crystal; space group; theory; result
Sn2Pb3Se2Te3; C2/m, No. 12; PBEsol; cell volume (Z = 2) 608.3 Å³
PdSc; Cmcm, No. 63; PBEsol; volume of the conventional unit cell (Z = 4) 144.9 Å³
Al7AgY2; P-4m2, No. 115; rev-vdW-DF2; "unit-cell volume 196.3 Å³; number of atoms in the cell 10; volume per atom 19.63 Å³"
NH4NaLi2Lu3Be2F17; P31c, No. 159; r2SCAN; unit cell volume (Z = 2) 649.2 Å³
TaBiOF6; Aem2, No. 39; r²SCANh; "conventional cell volume 558.4 Å³; number of formula units Z 4; volume per atom 15.51 Å³"
W2S3Se; P-3m1, No. 164; SevenNet-0+D3(BJ) (machine-learned potential); "unit cell volume 217.4 Å³; number of atoms in the cell 12"
Ba2AgO3; Cmcm; r2SCAN; "volume of the conventional unit cell (48 atoms) 875.0 Å³; volume per atom 18.23 Å³"
BiSmNa2S4; P2/m, No. 10; r2SCAN; "cell volume 190.6 Å³; number of atoms in the cell 8"